Simulation summary

CdH₂SeBr₂ (Cmc2₁, #36); r2SCAN+rVV10; electric field gradient V_zz at Cd 4.06 ×10²¹ V/m²; quadrupole asymmetry parameter for cadmium 0.49; electric field gradient V_zz at H 1.50 ×10²¹ V/m²; quadrupole asymmetry parameter for hydrogen 0.07; magnitude of the H quadrupole coupling constant 0.104 MHz; highest-frequency H NQR line 0.080 MHz